La3AcO4Cl4 in Pmm2 by r²SCAN+U, at the ground state's structure → estimated EC − E_5d(Ce³⁺) -0.11 eV
Gd2LiSiB3O10 in P2_1, no. 4 by PBEsol, at the ground state's structure → estimated EC − E_5d(Ce³⁺) 1.06 eV
KGdAc2O4I2 in P4/mmm by PBEsol, at the ground state's structure → estimated EC − E_5d(Ce³⁺) -0.04 eV
SrB2S4 in R-3, no. 148 by PBEsol, at the ground state's structure → estimated EC − E_5d(Ce³⁺) 1.01 eV
MgSrSiO4 in Pnma, no. 62 by r²SCAN+U, at the ground state's structure → estimated EC − E_5d(Ce³⁺) 0.84 eV